First-principles data

- As4Ge2KRb3 (Cm): AM05 (remark: doubtful: it includes the strain energy of another functional's geometry) ΔH_mix relative to Rb2GeAs2 (Ibam) and K2GeAs2 (Ibam) 2.030 meV atom⁻¹